{"formula": "Cs3ScCl6", "sg": "C2/c", "xc": "r2SCAN+rVV10", "electron effective mass [m₀]": 12.00}
{"formula": "NaSc(SO₄)₂", "sg": "C2/m", "xc": "r²SCAN", "electron effective mass [m₀]": 3.20}
{"formula": "Cs₃EuSb₂O₆", "sg": "P3̄m1", "xc": "r²SCAN", "electron effective mass [m₀]": 5.70}
{"formula": "protoamphibole Mg₇Si₈O₂₂F₂", "xc": "r²SCAN", "electron effective mass [m₀]": 0.48}
{"formula": "Rb₄CdSb₂", "sg": "R3̄m", "xc": "r2SCAN+rVV10", "electron effective mass [m₀]": 0.26}
{"formula": "Cs₃Sm₂HoTe₆", "sg": "C2/m", "xc": "r2SCAN+rVV10", "electron effective mass [m₀]": 0.46}
{"formula": "RbHg₂I", "sg": "Cmcm", "xc": "r2SCAN+rVV10", "electron effective mass [m₀]": 0.51}
{"formula": "Cs₃KAg₂Sb₂", "sg": "Pm", "xc": "r2SCAN+rVV10", "electron effective mass [m₀]": 0.50}
{"formula": "Rb2Pt3Se2S2", "sg": "Fmm2", "case": "1 + 1 superlattice", "xc": "MS2", "electron effective mass [m₀]": 0.79}
{"formula": "SrCuNb₂O₆F", "sg": "I4̄m2", "xc": "r²SCAN", "electron effective mass [m₀]": 0.58}
{"formula": "Y₃AsTe₃", "sg": "P6₃/m", "xc": "r2SCAN+rVV10", "electron effective mass [m₀]": 0.41}
{"formula": "Mn2Ga2S5", "sg": "P-3m1", "xc": "r2SCAN+rVV10", "electron effective mass [m₀]": 0.27}